| compound | symmetry | method | result |
|---|---|---|---|
| Ag2CuMg4 | R-3m | r²SCAN | unscreened Drude ħω_p 6.29 eV; unscreened plasma energy (minimum over polarisation directions) 5.31 eV; lowest plasmon frequency 9.62 eV; Q_LSP (−ε′/ε″) at 633 nm 1.2; solar absorptance at zero transmittance 21 %; visible light transmission (VLT) through a 10 nm film 29 % |
| Bi2Pt3Se2 | I2_13 | r²SCAN | unscreened Drude ħω_p 3.18 eV; lowest plasmon frequency 18.71 eV; solar absorptance at zero transmittance 47 %; visible light transmission (VLT) through a 10 nm film 26 %; average interband dielectric loss factor ε″ over the 800–2500 nm band 33 |
| AuInPr | P-62m | r²SCAN | unscreened Drude ħω_p 3.08 eV; unscreened plasma energy (minimum over polarisation directions) 2.22 eV; lowest plasmon frequency 12.24 eV; solar absorptance at zero transmittance 43 %; visible light transmission (VLT) through a 10 nm film 22 %; hyperbolic window width 0.04 eV |
| Au2Sc3Y | Pmc2_1 | r²SCAN | unscreened Drude ħω_p 2.00 eV; unscreened plasma energy (minimum over polarisation directions) 1.52 eV; lowest plasmon frequency 12.54 eV; Q_LSP (−ε′/ε″) at 633 nm 0.13; solar absorptance at zero transmittance 49 %; visible light transmission (VLT) through a 10 nm film 33 % |
| GaMn3V4 | Pmmm | r²SCAN | unscreened Drude ħω_p 3.77 eV; unscreened plasma energy (minimum over polarisation directions) 3.21 eV; lowest plasmon frequency 15.89 eV; solar absorptance at zero transmittance 46 %; visible light transmission (VLT) through a 10 nm film 24 %; hyperbolic window width 0.00 eV |
| AuLaPdSn | P-6m2 | r²SCAN | unscreened Drude ħω_p 3.88 eV; unscreened plasma energy (minimum over polarisation directions) 2.51 eV; lowest plasmon frequency 11.80 eV; solar absorptance at zero transmittance 44 %; visible light transmission (VLT) through a 10 nm film 37 %; hyperbolic window width 0.00 eV |
| CRu2SrZn2 | P4/mmm | r²SCAN | unscreened Drude ħω_p 2.97 eV; lowest plasmon frequency 14.41 eV; solar absorptance at zero transmittance 50 %; visible light transmission (VLT) through a 10 nm film 29 %; hyperbolic window width 0.00 eV; average interband dielectric loss factor ε″ over the 800–2500 nm band 26 |
| Ca2CuZn | P4/mmm | r²SCAN | unscreened Drude ħω_p 6.05 eV; unscreened plasma energy (minimum over polarisation directions) 6.00 eV; lowest plasmon frequency 11.22 eV; Q_LSP (−ε′/ε″) at 633 nm 1.1; solar absorptance at zero transmittance 29 %; visible light transmission (VLT) through a 10 nm film 55 % |
| Ca2Mg | I4/mmm | r²SCAN | unscreened Drude ħω_p 4.95 eV; Q_LSP (−ε′/ε″) at 633 nm 2.1; solar absorptance at zero transmittance 26 %; visible light transmission (VLT) through a 10 nm film 59 %; hyperbolic window width 0.00 eV |
| BaRh5Sb3 | Cmcm | r²SCAN | unscreened Drude ħω_p 2.09 eV; unscreened plasma energy (minimum over polarisation directions) 1.60 eV; lowest plasmon frequency 13.32 eV; Q_LSP (−ε′/ε″) at 633 nm 0.19; solar absorptance at zero transmittance 44 %; visible light transmission (VLT) through a 10 nm film 27 % |
| Hf2N3Ti2 | C2/m | r²SCAN | unscreened Drude ħω_p 3.76 eV; unscreened plasma energy (minimum over polarisation directions) 3.26 eV; lowest plasmon frequency 16.24 eV; solar absorptance at zero transmittance 44 %; visible light transmission (VLT) through a 10 nm film 24 %; hyperbolic window width 0.00 eV |
| CaGe3Sr | Cmcm | r²SCAN | unscreened Drude ħω_p 3.40 eV; unscreened plasma energy (minimum over polarisation directions) 2.34 eV; lowest plasmon frequency 13.11 eV; solar absorptance at zero transmittance 53 %; visible light transmission (VLT) through a 10 nm film 35 %; hyperbolic window width 0.04 eV |